Calculated properties

MoNi2 [Fd-3m] / DFT-r2SCAN (remark: doubtful: two programs disagree under PBEsol) / Drude plasma energy (mean over directions): 1.718 eV / resistivity times mean free path, ρλ (mean over directions): 23.96 10⁻¹⁶ Ω m²